With r²SCAN, we obtain for SrMnOS [#62] a valence-band separation E_v1 − E_v2 within the VBM spin channel of 0.00 eV.
With r2SCAN+rVV10, we obtain for CsPuCl6 [C2/m] a valence-band separation E_v1 − E_v2 within the VBM spin channel of 0.01 eV.
Calculations on C3H4Cl2CuN2S [#14] with r2SCAN+rVV10 yield a valence-band separation E_v1 − E_v2 within the VBM spin channel of 0.00 eV.
Calculations on Sc2CrNpO8 [Cmmm] with r²SCAN yield a valence-band separation E_v1 − E_v2 within the VBM spin channel of 0.28 eV.
Calculations on Na3Li3Cr2F12 [Ia-3d] with r2SCAN+U yield a valence-band separation E_v1 − E_v2 within the VBM spin channel of 0.00 eV and an absolute VBM↑–VBM↓ separation of 2.26 eV.
Calculations on K3Ce2PuTe6 [#12] with r2SCAN+rVV10 yield a valence-band separation E_v1 − E_v2 within the VBM spin channel of 0.00 eV and an absolute VBM↑–VBM↓ separation of 0.83 eV.
With r2SCAN+rVV10, we obtain for Li2ReCl6 [#148] a valence-band separation E_v1 − E_v2 within the VBM spin channel of 0.09 eV.
Calculations on RbKMnS3 [#2] with r2SCAN+rVV10 yield a valence-band separation E_v1 − E_v2 within the VBM spin channel of 0.00 eV.
Calculations on CaMnIn2Cl6 [#148] with r2SCAN+U+rVV10 yield a valence-band separation E_v1 − E_v2 within the VBM spin channel of 0.00 eV.
With r2SCAN+U, we obtain for In3CrO6 [#14] a valence-band separation E_v1 − E_v2 within the VBM spin channel of 0.00 eV.
Calculations on LiTl2PdF6 [#139] with r²SCAN yield a valence-band separation E_v1 − E_v2 within the VBM spin channel of 0.07 eV.
With r2SCAN+U, we obtain for CaCoPoO5 [#15] a valence-band separation E_v1 − E_v2 within the VBM spin channel of 0.00 eV.
With r²SCAN, we obtain for AgMgCr2O8 [#12] a valence-band separation E_v1 − E_v2 within the VBM spin channel of 0.18 eV.
Calculations on AgCdF6 [#2] with r²SCAN yield a valence-band separation E_v1 − E_v2 within the VBM spin channel of 0.85 eV.
With r2SCAN+rVV10, we obtain for GdYH2Br4 [#187] a valence-band separation E_v1 − E_v2 within the VBM spin channel of 0.26 eV.
With r2SCAN+U, we obtain for NaCe2Br6 [#162] a valence-band separation E_v1 − E_v2 within the VBM spin channel of 1.08 eV.
With r²SCAN, we obtain for Ba4Cu2Sc2O9 [#69] a valence-band separation E_v1 − E_v2 within the VBM spin channel of 0.00 eV.
Calculations on NpZrN2Te [#11] with r²SCAN yield a valence-band separation E_v1 − E_v2 within the VBM spin channel of 0.20 eV.
With r2SCAN+U, we obtain for K4Fe3F12 [#12] a valence-band separation E_v1 − E_v2 within the VBM spin channel of 2.47 eV and an absolute VBM↑–VBM↓ separation of 2.07 eV.
Calculations on Ba2CrH7 [#15] with r²SCAN yield a valence-band separation E_v1 − E_v2 within the VBM spin channel of 0.00 eV.
Calculations on Tl2FeP2O6 [C2/m] with r2SCAN+U yield a valence-band separation E_v1 − E_v2 within the VBM spin channel of 0.59 eV.
Calculations on K3Sr2TcO6 [#12] with r²SCAN yield a valence-band separation E_v1 − E_v2 within the VBM spin channel of 0.00 eV.
Calculations on Ba2Y2CuPtO8 [#62] with r²SCAN yield a valence-band separation E_v1 − E_v2 within the VBM spin channel of 0.00 eV.
With r2SCAN+U, we obtain for Na2LiMn(CO3)(PO4) [P21/m] a valence-band separation E_v1 − E_v2 within the VBM spin channel of 0.00 eV.
With r2SCAN+rVV10, we obtain for NaReH2Cl8 [#2] a valence-band separation E_v1 − E_v2 within the VBM spin channel of 0.10 eV.
Calculations on Na2Co(CO3)(SO4) [#4] with r2SCAN+U yield a valence-band separation E_v1 − E_v2 within the VBM spin channel of 0.00 eV.
With r2SCAN+U, we obtain for manganese(II) selenite [#14] a valence-band separation E_v1 − E_v2 within the VBM spin channel of 0.19 eV.
Calculations on Li5Co2MnO8 [P1] with r2SCAN+U yield a valence-band separation E_v1 − E_v2 within the VBM spin channel of 0.00 eV.
With r2SCAN+rVV10, we obtain for Rb3Ac3NpSe8 [#166] a valence-band separation E_v1 − E_v2 within the VBM spin channel of 0.03 eV.
Calculations on sodium iron double molybdate [#15] with r2SCAN+U yield a valence-band separation E_v1 − E_v2 within the VBM spin channel of 0.00 eV.
With r2SCAN+U, we obtain for Ba2TbWO6 [#12] a valence-band separation E_v1 − E_v2 within the VBM spin channel of 2.32 eV.
Calculations on Fr2NaEuF6 [#225] with r²SCAN yield a valence-band separation E_v1 − E_v2 within the VBM spin channel of 0.00 eV and an absolute VBM↑–VBM↓ separation of 1.72 eV.